DFT results

| Crystal | Space group | Method | Result |
|---|---|---|---|
| MnFe2In | No. 123 | LDA | volume of the unit cell (Z = 1) 50.57 Å³ |
| Cs2Na2HfS4 | No. 21 | HSE06 | volume of the unit cell (18 atoms) 629.7 Å³ |
| CuZnHgBO4 | No. 82 | MACE-MPA-0 (machine-learned potential) | volume of the unit cell (16 atoms) 181.1 Å³; volume per atom 11.32 Å³ |
| AgZnSbO4 | No. 82 | MACE-MPA-0 (machine-learned potential) | volume of the unit cell (14 atoms) 245.9 Å³; volume per atom 17.57 Å³ |
| Sb4S2SeTe3 | No. 8 | PET-OMat-S+D3(BJ) (machine-learned potential) | volume of the unit cell 561.6 Å³; number of formula units Z 2 |
| PdCrSe3 | P2/m | HSE06+D3 | volume of the unit cell (Z = 2) 193.6 Å³ |
| Cs3H2F | No. 164 | HSE06 | volume of the unit cell 185.0 Å³; number of atoms in the cell 6 |
| CaPtN | No. 123 | rev-vdW-DF2 | volume of the unit cell (3 atoms) 49.34 Å³ |